Calculated properties

Within r²SCAN, ZnIn2SnSb4 (Pmm2) is found to have a reflectance at 589 nm of 39.38 %, a refractive index at 589 nm of 3.737, an extinction coefficient at 589 nm of 1.489, a refractive index at 193 nm of 0.797 and an extinction coefficient at 193 nm of 2.106.
AgCu (Pmma) was studied in AM05, where its reflectance at 589 nm equals 68.92 %, its refractive index at 589 nm equals 1.235, its extinction coefficient at 589 nm equals 3.301, its refractive index at 193 nm equals 1.079 and its extinction coefficient at 193 nm equals 1.301.
Within GGA-PBEsol, Al4Co2CuNi (R-3m) is found to have a reflectance at 589 nm of 41.35 %, a refractive index at 589 nm of 2.627, an extinction coefficient at 589 nm of 2.182, a refractive index at 193 nm of 1.617 and an extinction coefficient at 193 nm of 2.412.
AgPt5 (Cmmm) was studied in r²SCAN, where its reflectance at 589 nm equals 74.93 %, its refractive index at 589 nm equals 2.013, its extinction coefficient at 589 nm equals 4.800, its refractive index at 193 nm equals 1.453 and its extinction coefficient at 193 nm equals 1.362.
ordered Mg0.75Zn0.25Se (P-43m) was studied in G0W0+BSE, where its reflectance at 589 nm equals 17.57 % and its refractive index at 589 nm equals 2.443.